DFT (PBEsol) predicts that Ni3C (trinickel carbide) (space group P6322) has a cell volume V (8 atoms) of 75.63 Å³.
MEAM (force field) gives CoAl (cobalt monoaluminide) (space group Imma) a unit-cell volume of 206.5 Å³, a number of atoms in the cell of 16 and a volume per atom of 12.90 Å³.
r²SCANh predicts that HfW2O8 (hafnium tungstate) (space group C2) has a unit cell volume of 265.5 Å³, a number of formula units Z of 2 and a volume per atom of 12.07 Å³.
r2SCAN meta-GGA gives TiNb7N12 (titanium niobium nitride) (space group Pm) a cell volume V of 197.4 Å³ and a number of formula units Z of 1.
DFT (PBEsol) gives CuIrS2 (space group C2/m) a unit cell volume of 261.4 Å³ and a number of formula units Z of 4.
DFT (PBEsol) predicts that ilmenite-type MgGeO3 (space group R-3) has a unit cell volume (hexagonal axes, 30 atoms) of 293.3 Å³ and a volume per atom of 9.778 Å³.
MACE-MPA-0 (machine-learned potential) gives W2VGe3Si3 (space group I4mm) a cell volume V (18 atoms) of 255.5 Å³.
SOGGA predicts that CdMnP (cadmium manganese phosphide) (space group P4/nmm) has a volume of the unit cell of 87.17 Å³ and a number of atoms in the cell of 6.